Q: What does LDA give for CGeSi<sub>10</sub> (Cm)?
A: The cell volume is 432.5 Å³ and the number of formula units Z is 2.